Computed values

r²SCAN+U predicts that Ba2Sr2Fe4O11 (Cmmm) has a rms displacement at 298 K (Fe, a) of 0.069 Å, a rms displacement at 298 K (Fe, b) of 0.059 Å, a rms displacement at 298 K (Fe, c) of 0.061 Å, a rms displacement at 298 K (O, a) of 0.083 Å, a rms displacement at 298 K (O, b) of 0.087 Å and a rms displacement at 298 K (O, c) of 0.084 Å.